First-principles data

ordered K₁.₅Na₀.₅TeO₄ (P3̄m1); DFT-PBEsol; cell volume V (14 atoms) 244.6 Å³
TcOF₄ (C2/c); r2SCAN+rVV10; cell volume V (96 atoms) 1273 Å³
Cd₆STe₅ (P3m1); PET-MAD-S 1.6 (machine-learned potential); cell volume V (12 atoms) 401.5 Å³
SnPtS3Te (P3m1); rev-vdW-DF2; cell volume V 136.8 Å³; number of formula units Z 1; volume per atom 22.79 Å³
Ni₁₆ZrTi₇O₃₂ (P4̄3m); DFT-HSE06; cell volume V 585.2 Å³; number of formula units Z 1; volume per atom 10.45 Å³
FrNaCuPo₂ (I4̄m2); DFT-r2SCAN; cell volume V (Z = 2) 349.0 Å³; volume per atom 34.90 Å³
Ba5Ta4O14 (Cmmm); DFT-r2SCAN; cell volume V (46 atoms) 704.3 Å³; volume per atom 15.31 Å³
In3AlAs2Te3 (Cm); DFT-HSE06; cell volume V (Z = 2) 576.5 Å³
HgCd₂S₃ (I4̄m2); DFT-r2SCAN; cell volume V 308.3 Å³; number of atoms in the cell 12
Ba₃Cr₂O₈ (R3̄m); PBE0; cell volume V (hexagonal axes) 611.9 Å³; number of formula units Z 3; volume per atom 15.69 Å³
BaPtSn₃ (I4mm); DFT-r2SCAN; cell volume V (10 atoms) 271.5 Å³
V₂TaSi₂ (P4/mbm); rSCAN; cell volume V (10 atoms) 139.5 Å³
InBNP (P3m1); PBE+D3; cell volume V (Z = 1) 55.94 Å³
Cs₂Mg₃SnP₄ (Cm); DFT-r2SCAN; cell volume V (20 atoms) 561.2 Å³
La₂Ag₃ (Cmcm); DFT-r2SCAN; cell volume V (20 atoms) 528.2 Å³; volume per atom 26.41 Å³
AgGa₂S₃Br (Cm); DFT-HSE06; cell volume V (Z = 2) 340.5 Å³; volume per atom 24.32 Å³